Computed values

Compound, Symmetry, System, Theory, Remark, Result
tetragonal Ga9ZrSc2, P4/mmm, -, r²SCAN, -, E_f -0.51 eV per atom
zircon-type VHoO4, -, -, r²SCAN, -, conduction-band effective mass 1.20 m_e
bcc W(110)/cubic ScPtSb(110) Schottky contact, -, -, r2SCAN+rVV10 with HSE06 band edges, this method failed a lab check: a barrier's change between two metals on one substrate, n-type barrier height 0.62 eV; p-type barrier height 0.16 eV
Ag6CdIn, P4/mmm, -, HSE06, "doubtful: the cells may differ in a second way, such as a distortion that only some of them made, so their differences needn't come from the stated change", N(E) within ~0.2 eV of EF 0.260 states/eV per atom
amorphous Hf74Si26 oxide, -, -, r2SCAN+rVV10, a learned potential made the glass, specific heat capacity in the harmonic approximation at 500 K 0.377 kJ/(kg K); specific heat capacity in the harmonic approximation at 600 K 0.393 kJ/(kg K)
orthorhombic BiAg5Se4, Immm, -, HSE06 + spin-orbit coupling, -, "Seebeck coefficient S (undoped, DOS scattering, 300 K) -353 uV/K; Seebeck coefficient S (undoped, DOS scattering, 600 K) -228 uV/K; Seebeck coefficient S (undoped, DOS scattering, 900 K) -148 uV/K"
cubic In5Mg3Pd4, P-43m, -, PET-OMat-S (machine-learned potential), -, lowest zone-center optical phonon frequency (negative if imaginary) 65.09 cm^-1
CaNiSn2, Cmcm, -, r²SCAN, -, nickel 3d occupation number per atom 9.0; occupied Ni 3d band center relative to the Fermi level -1.98 eV; tin 5s occupation number per atom 1.6; occupied Sn 5s band center relative to the Fermi level -7.61 eV; tin 5p occupation number per atom 3.1; occupied Sn 5p band center relative to the Fermi level -3.20 eV
monoclinic Pd2IrLa4, C2/m, -, r²SCAN, -, palladium 4d occupation number per atom 9.2; occupied Pd 4d band center relative to the Fermi level -3.42 eV
tetragonal GaIn8, I4/mmm, -, r²SCAN, -, reflectance at a wavelength of 450 nm 90 %; reflectance at a wavelength of 550 nm 89 %; reflectance at a wavelength of 633 nm 90 %; reflectance at a wavelength of 650 nm 90 %
L21 VCo2Si, -, -, r²SCAN, -, magnetic moment 0.75 μB per atom
monoclinic Ba16GeO17, P21/m, -, HSE06, -, calculated smallest valence-to-conduction band separation at the same k-point 1.45 eV; calculated band gap with SOC 1.45 eV
Pt4AgBi, F-43m, -, r²SCAN, -, DOS at the Fermi level (SOC included) 0.83 per eV per atom
orthorhombic ZnCu2SiS2Se2, Fmm2, "-3% biaxial strain in the (001) plane, other dimensions held", DD-r2SCANH, -, calculated minimum direct band gap 2.446 eV
orthorhombic ordered BaGe1.5Si0.5, Fmmm, -, r²SCAN, -, bare conduction-electron plasma energy Ep 3.23 eV; lowest unscreened intraband plasma energy over electric-field directions 2.24 eV; energy of the lowest-lying plasmon 11.46 eV; LSPR quality factor −ε′/ε″ (λ = 633 nm) 0.06; opaque-surface solar absorptance α_sol 47 %; luminous transmittance T_lum for a 10 nm thin film 35 %
orthorhombic ordered ErP0.25Sb0.75, Cmmm, -, PET-OMat-S (machine-learned potential), -, polycrystalline shear modulus in the Voigt-Reuss-Hill approximation 37.32 GPa; E_Hill 94.12 GPa; VRH Poisson's ratio 0.261; polycrystalline longitudinal sound velocity 3.771 km s⁻¹; transverse sound velocity vt of the polycrystalline aggregate 2.145 km s⁻¹; elastic Debye temperature θD 235.9 K
double perovskite WNiCa2O6, -, -, r2SCAN+U, without LO-TO splitting, highest phonon wavenumber at q = 0 (without LO–TO splitting) 829 cm^-1
Li2PdSb, F-43m, "neutral Pd-on-Li antisite (next to 4 Li and 4 Pd), 32-atom cell, from the pure elements", r2SCAN+SOC, -, defect formation energy 0.97 eV
orthorhombic BiLuO3, Pnma, Sn substituting for Bi, r2SCAN with HSE06 band edges, -, ZPL energy for electron capture by the 0 charge state 2.24 eV; lattice relaxation energy for electron capture by the 0 charge state 1.05 eV; average phonon energy for electron capture in charge state 0 52 meV; classical electron capture barrier ΔEb (initial charge 0) 0.33 eV; peak photon energy emitted if electron capture by the 0 charge state is radiative 1.19 eV; full width at half maximum of the emission band at 300 K for electron capture at charge 0 0.63 eV
triclinic SnFeMn2O6, P1, -, r2SCAN+U, -, tin 5p occupation number per atom 0.9; VBM-referenced center of mass of the occupied Sn 5p partial DOS -5.70 eV; oxygen 2p occupation number per atom 5.1; VBM-referenced center of mass of the occupied O 2p partial DOS -4.22 eV
perovskite CuSeO3, Pnma, -, r²SCAN, -, shear modulus μ 39.6 GPa; elastic modulus (E) 96.3 GPa; Poisson's coefficient ν 0.21; ρ 5.37 g cm⁻³; bulk modulus (K) 52.2 GPa; AU 0.89
orthorhombic Al5Ru6Sc, Immm, -, r²SCAN, -, wavelength of the dip in reflectivity 550 nm; reflectance R(λ_dip) 30 %
orthorhombic Na2S, Pnma, -, r²SCAN, -, conduction-band effective mass along c 0.29 m_e; electron effective mass me* along the b direction 0.29 m_e; a-axis electron effective mass 0.30 m_e
tetragonal Pt7YSi2, I4/mmm, -, r²SCAN, -, second-order elastic constant C11 294 GPa; second-order elastic constant C12 196 GPa; second-order elastic constant C13 145 GPa; second-order elastic constant C33 320 GPa; second-order elastic constant C44 55.0 GPa; second-order elastic constant C66 129 GPa
tetragonal ordered Ba0.25Ca0.75TiO3, I4mm, -, r2SCANh, -, calculated band-gap energy 3.45 eV
CuAu-type InCuSe2, -, holes in the valence band, r2SCAN + spin-orbit coupling, "The undoped crystal's own electrons and holes change the coefficient by 10 μV/K or more up to 10¹⁹ per cm³ at 300 K, up to 10²⁰ at 600 K and up to 10²⁰ at 900 K, and the second set's often at heavier doping and lower temperature too. Those values, of which some even have their sign reversed, hang on the gap, and on giving electrons and holes the same relaxation time. r2SCAN usually makes a gap too narrow", largest ratio of power factor to scattering time at 300 K with a thermopower of at least 100 μV/K in magnitude 13 ×10¹⁰ W/(m K² s)
CaZnF4, I41/a, self-trapped electron, r²SCAN, -, EST 0.63 eV; trap level below the conduction band edge 3.13 eV; lattice deformation energy 2.50 eV
2H-NbSe2, P63/mmc, +1.5% shear strain between [1-100] and [0001], HSE06+D3(BJ), -, lowest zone-center optical phonon frequency (negative if imaginary) 22.83 cm^-1
monoclinic HfO2, -, "C interstitial migration, 2- charge state", HSE06, this method missed its lab check, diffusion barrier in the (1 0 0) plane 2.12 eV
monoclinic MnK2P2S6, P21/c, -, r2SCAN+rVV10, -, "effective mass of holes in a direction inclined at 4° to [10−1] 2.6 m_e; effective mass of holes in a direction inclined at 17° to [101] 4.6 m_e; m*h,b 13 m_e"
RbLiMgSe2, I-4m2, -, PBEsol, -, ε(0) 9.5
hexagonal SnPd2La2As, P-6m2, -, rev-vdW-DF2, -, V/N 24.6 Å3/atom